Computed values

DFT (PBEsol) predicts that the Sr-Cu-Al compound Sr2Cu2Al (R-3m) (+1.2% biaxial strain in the (0001) plane) has a density of states within about 0.2 eV of the Fermi level of 0.676 states/eV per atom, an energy relative to the unstrained cell of 3.123 meV/atom and a mean in-plane stress, positive in tension of 1.359 GPa.